In2Sc5Si2 [Cmce, no. 64] by r²SCAN => unscreened plasma energy of the conduction electrons 2.32 eV, minimum unscreened ħω_p over polarizations 1.42 eV, lowest bulk plasmon energy 14.09 eV, −Re(ε)/Im(ε) at a wavelength of 633 nm 0.00, percentage of solar radiation absorbed by an opaque slab 46 %, visible light transmittance of a 10 nm film 30 %
AlNi2Pt [P4/mmm, no. 123] by r²SCAN => unscreened plasma energy of the conduction electrons 4.32 eV, minimum unscreened ħω_p over polarizations 4.05 eV, lowest bulk plasmon energy 18.91 eV, −Re(ε)/Im(ε) at a wavelength of 633 nm 0.27, percentage of solar radiation absorbed by an opaque slab 36 %, visible light transmittance of a 10 nm film 16 %
BaIn6 [P4/nbm, no. 125] by r²SCAN => unscreened plasma energy of the conduction electrons 3.66 eV, minimum unscreened ħω_p over polarizations 2.40 eV, lowest bulk plasmon energy 10.50 eV, −Re(ε)/Im(ε) at a wavelength of 633 nm 0.11, percentage of solar radiation absorbed by an opaque slab 35 %, visible light transmittance of a 10 nm film 14 %
Cu4Sr3Zn7 [C2/m, no. 12] by r²SCAN => unscreened plasma energy of the conduction electrons 4.94 eV, minimum unscreened ħω_p over polarizations 3.84 eV, lowest bulk plasmon energy 10.50 eV, −Re(ε)/Im(ε) at a wavelength of 633 nm 0.83, percentage of solar radiation absorbed by an opaque slab 31 %, visible light transmittance of a 10 nm film 35 %
Ni3Si2Zr [P6/mmm, no. 191] by r²SCAN => unscreened plasma energy of the conduction electrons 4.03 eV, minimum unscreened ħω_p over polarizations 2.93 eV, lowest bulk plasmon energy 19.42 eV, percentage of solar radiation absorbed by an opaque slab 48 %, visible light transmittance of a 10 nm film 30 %, hyperbolic bandwidth 0.00 eV
AgGa5Sn [P4/mmm, no. 123] by r²SCAN => unscreened plasma energy of the conduction electrons 8.67 eV, minimum unscreened ħω_p over polarizations 8.55 eV, lowest bulk plasmon energy 13.63 eV, −Re(ε)/Im(ε) at a wavelength of 633 nm 1.6, percentage of solar radiation absorbed by an opaque slab 15 %, visible light transmittance of a 10 nm film 13 %
YNiZnGe2 [I-4m2] by r²SCAN => unscreened plasma energy of the conduction electrons 4.11 eV, minimum unscreened ħω_p over polarizations 3.56 eV, lowest bulk plasmon energy 15.81 eV, interband threshold energy Eib 0.49 eV, −Re(ε)/Im(ε) at a wavelength of 633 nm 0.01, percentage of solar radiation absorbed by an opaque slab 46 %
Al3AuLa3 [C2/m, no. 12] by r²SCAN => unscreened plasma energy of the conduction electrons 1.98 eV, minimum unscreened ħω_p over polarizations 1.73 eV, lowest bulk plasmon energy 12.13 eV, −Re(ε)/Im(ε) at a wavelength of 633 nm 0.04, percentage of solar radiation absorbed by an opaque slab 43 %, visible light transmittance of a 10 nm film 23 %
CoZr2 [Immm, no. 71] by r²SCAN => unscreened plasma energy of the conduction electrons 3.73 eV, minimum unscreened ħω_p over polarizations 2.36 eV, lowest bulk plasmon energy 16.18 eV, percentage of solar radiation absorbed by an opaque slab 41 %, visible light transmittance of a 10 nm film 18 %, hyperbolic bandwidth 0.00 eV
ordered RuGa0.75Al0.25 [Pmmm, no. 47] by r²SCAN => unscreened plasma energy of the conduction electrons 6.87 eV, minimum unscreened ħω_p over polarizations 6.27 eV, lowest bulk plasmon energy 2.02 eV, photon-energy span of the clear window above the plasmon 0.00 eV, −Re(ε)/Im(ε) at a wavelength of 633 nm 0.35, percentage of solar radiation absorbed by an opaque slab 34 %
IrMg8Ni2 [C2/m, no. 12] by r²SCAN => unscreened plasma energy of the conduction electrons 4.60 eV, minimum unscreened ħω_p over polarizations 4.07 eV, lowest bulk plasmon energy 12.88 eV, −Re(ε)/Im(ε) at a wavelength of 633 nm 0.34, percentage of solar radiation absorbed by an opaque slab 34 %, visible light transmittance of a 10 nm film 24 %
AlMg2Pd2 [Immm, no. 71] by r²SCAN => unscreened plasma energy of the conduction electrons 6.70 eV, minimum unscreened ħω_p over polarizations 4.82 eV, lowest bulk plasmon energy 9.94 eV, −Re(ε)/Im(ε) at a wavelength of 633 nm 1.1, percentage of solar radiation absorbed by an opaque slab 30 %
SrNbTeO6 [P-31c] by r²SCAN => unscreened plasma energy of the conduction electrons 1.54 eV, minimum unscreened ħω_p over polarizations 0.36 eV, lowest bulk plasmon energy 0.71 eV, interband threshold energy Eib 1.46 eV, photon-energy span of the clear window above the plasmon 0.75 eV, percentage of solar radiation absorbed by an opaque slab 79 %
B2MoNi [P2_1/m, no. 11] by r²SCAN => unscreened plasma energy of the conduction electrons 4.10 eV, minimum unscreened ħω_p over polarizations 3.34 eV, lowest bulk plasmon energy 22.95 eV, percentage of solar radiation absorbed by an opaque slab 44 %, visible light transmittance of a 10 nm film 21 %, hyperbolic bandwidth 0.00 eV
AuC2Nb4Se [P-6m2, no. 187] by r²SCAN => unscreened plasma energy of the conduction electrons 3.41 eV, minimum unscreened ħω_p over polarizations 2.40 eV, lowest bulk plasmon energy 20.00 eV, −Re(ε)/Im(ε) at a wavelength of 633 nm 0.03, percentage of solar radiation absorbed by an opaque slab 40 %, visible light transmittance of a 10 nm film 24 %
La2PtSe [R-3m] by r2SCAN+rVV10 => unscreened plasma energy of the conduction electrons 2.45 eV, minimum unscreened ħω_p over polarizations 1.62 eV, lowest bulk plasmon energy 11.11 eV, percentage of solar radiation absorbed by an opaque slab 60 %, visible light transmittance of a 10 nm film 73 %, hyperbolic bandwidth 0.00 eV